First-principles data

Ca2Nb2O7 in Cmc21 was studied in r2SCAN meta-GGA (remark: signs depend on the cell's orientation), where its r33 equals -16.6 pm/V, its r51 equals -8.34 pm/V, its r13 equals -7.93 pm/V, its r23 equals -5.35 pm/V and its r42 equals -1.78 pm/V.